DFT results

With r2SCAN+DMFT at 600 K with a fixed double counting, we obtain for tetragonal Ni4Pd13Sn3 (P4/mmm, No. 123) (double counting: fixed, bands: r2scan, kelvin: 600) a minimum of the magnetic-ion character at the VBM and at the CBM (DMFT, 0 if gapless or if the gap is set by a wide band) of 0.00 %.

Calculations on monoclinic K2PuCl4F2 (C2/m, No. 12) with r2SCAN+rVV10 yield an effective density of states in the valence band at 300 K of 4.3e+20 cm^-3, a spacing between the uppermost valence band and the next one of like spin of 0.00 eV and a ΔE to VB top of opposite spin of 0.70 eV.